Calculated properties

We ran r²SCAN on PuSc$_{3}$Y$_{2}$S$_{6}$ (C2/m) and found that its energy above hull (E$_{hull}$) is 21 meV per atom, its energy of cohesion is 5.61 eV per atom, its DOS at E$_{F}$ is 0.48 per eV per atom, its unrenormalised electronic heat capacity coefficient is 13.6 mJ/(mol K²), its ρ is 5.30 g/cm3 and its formation energy with SOC is -2.161 eV per atom. When CuZr$_{2}$As$_{3}$ (P-4m2) is calculated with r²SCAN, the energy above hull (E$_{hull}$) is 111 meV per atom, the energy of cohesion is 4.79 eV per atom, the DOS at E$_{F}$ is 0.29 per eV per atom, the unrenormalised electronic heat capacity coefficient is 4.08 mJ/(mol K²) and the ρ is 7.06 g/cm3. When HfZr5Ga3 (P63/mcm) is calculated with r²SCAN, the energy above hull (E$_{hull}$) is 54 meV per atom, the energy of cohesion is 5.28 eV per atom, the DOS at E$_{F}$ is 0.90 per eV per atom, the unrenormalised electronic heat capacity coefficient is 19.08 mJ/(mol K²), the ρ is 7.85 g/cm3 and the formation energy with SOC is -0.467 eV per atom. We ran r²SCAN on Ta$_{3}$GeB (Cmcm) and found that its energy above hull (E$_{hull}$) is 61 meV per atom, its energy of cohesion is 7.34 eV per atom, its DOS at E$_{F}$ is 0.26 per eV per atom, its unrenormalised electronic heat capacity coefficient is 3.00 mJ/(mol K²), its ρ is 13.88 g/cm3 and its formation energy with SOC is -0.562 eV per atom. We ran r²SCAN+rVV10 on PtSr$_{3}$Ba (Pmn2$_{1}$) and found that its energy above hull (E$_{hull}$) is 5 meV per atom, its energy of cohesion is 3.27 eV per atom, its DOS at E$_{F}$ is 0.57 per eV per atom, its unrenormalised electronic heat capacity coefficient is 6.75 mJ/(mol K²), its ρ is 4.27 g/cm3 and its formation energy with SOC is -0.405 eV per atom. We ran r²SCAN on Rh$_{2}$Co$_{3}$Ca$_{2}$B$_{4}$ (Fmmm) and found that its energy above hull (E$_{hull}$) is 51 meV per atom, its energy of cohesion is 5.33 eV per atom, its DOS at E$_{F}$ is 0.40 per eV per atom, its unrenormalised electronic heat capacity coefficient is 10.2 mJ/(mol K²) and its ρ is 6.37 g/cm3. We ran r²SCAN on Al$_{15}$Mg$_{2}$Ba$_{2}$ (R-3m) and found that its energy above hull (E$_{hull}$) is 29 meV per atom, its energy of cohesion is 3.35 eV per atom, its DOS at E$_{F}$ is 0.36 per eV per atom, its unrenormalised electronic heat capacity coefficient is 16.1 mJ/(mol K²) and its ρ is 3.17 g/cm3. When V$_{4}$TiTlS$_{8}$ (C2/m) is calculated with r²SCAN, the energy above hull (E$_{hull}$) is 7 meV per atom, the energy of cohesion is 4.75 eV per atom, the DOS at E$_{F}$ is 0.09 per eV per atom, the unrenormalised electronic heat capacity coefficient is 3.1 mJ/(mol K²), the ρ is 4.56 g/cm3 and the formation energy with SOC is -1.236 eV per atom. We ran r²SCAN on In$_{2}$Y$_{6}$O (Fm-3m) and found that its energy above hull (E$_{hull}$) is 57 meV per atom, its energy of cohesion is 4.59 eV per atom, its DOS at E$_{F}$ is 0.69 per eV per atom, its unrenormalised electronic heat capacity coefficient is 14.67 mJ/(mol K²) and its ρ is 5.67 g/cm3. When Ca2TiIr4Ge3 (P-4m2) is calculated with r²SCAN, the energy above hull (E$_{hull}$) is 8 meV per atom, the energy of cohesion is 5.68 eV per atom, the DOS at E$_{F}$ is 0.42 per eV per atom, the unrenormalised electronic heat capacity coefficient is 9.9 mJ/(mol K²), the ρ is 10.24 g/cm3 and the formation energy with SOC is -0.762 eV per atom. We ran r²SCAN on CuRu$_{3}$Sc$_{2}$ (R-3m) and found that its energy above hull (E$_{hull}$) is 55 meV per atom, its energy of cohesion is 5.48 eV per atom, its DOS at E$_{F}$ is 0.92 per eV per atom, its unrenormalised electronic heat capacity coefficient is 13.02 mJ/(mol K²) and its ρ is 8.01 g/cm3. We ran r²SCAN on Au$_{4}$RhBa$_{8}$ (R-3m) and found that its energy above hull (E$_{hull}$) is 37 meV per atom, its energy of cohesion is 3.26 eV per atom, its DOS at E$_{F}$ is 0.69 per eV per atom, its unrenormalised electronic heat capacity coefficient is 21.2 mJ/(mol K²), its ρ is 5.85 g/cm3 and its formation energy with SOC is -0.525 eV per atom. We ran r²SCAN on Pt$_{5}$Ca (P6/mmm) and found that its energy above hull (E$_{hull}$) is 0.0 meV per atom, its energy of cohesion is 5.67 eV per atom, its DOS at E$_{F}$ is 0.52 per eV per atom, its unrenormalised electronic heat capacity coefficient is 7.38 mJ/(mol K²), its ρ is 15.5 g/cm3 and its formation energy with SOC is -0.567 eV per atom. In experiments on FeAsS (arsenopyrite, P21/c), the density is 6.162 g/cm³ (X-ray density). When FeAsS (Pmn2$_{1}$) is calculated with r²SCAN, the energy above hull (E$_{hull}$) is 15 meV per atom, the energy of cohesion is 3.85 eV per atom, the DOS at E$_{F}$ is 0.09 per eV per atom, the unrenormalised electronic heat capacity coefficient is 0.60 mJ/(mol K²) and the ρ is 6.12 g/cm3. When Ca3Ag4Bi4 (Immm) is calculated with r²SCAN+rVV10, the energy above hull (E$_{hull}$) is 59 meV per atom, the energy of cohesion is 3.15 eV per atom, the DOS at E$_{F}$ is 0.22 per eV per atom, the unrenormalised electronic heat capacity coefficient is 5.6 mJ/(mol K²), the ρ is 8.02 g/cm3 and the formation energy with SOC is -0.455 eV per atom. When MgNdSi$_{2}$ (I4$_{1}$/amd) is calculated with r²SCAN, the energy above hull (E$_{hull}$) is 0.0 meV per atom, the DOS at E$_{F}$ is 0.24 per eV per atom, the unrenormalised electronic heat capacity coefficient is 2.24 mJ/(mol K²) and the ρ is 4.48 g/cm3.